Calculated properties

[HSE06] zinc blende gallium arsenide [F-43m, cubic], Sn_{Ga}-O_{As}: total spin moment for q = +2 = 0 μ_B, total spin moment for q = 0 = 0 μ_B
[HSE06] wurtzite gallium nitride [P63mc, hexagonal], Sc_{Ga}-Ge_{Ga}: total spin moment for q = +1 = 0 μ_B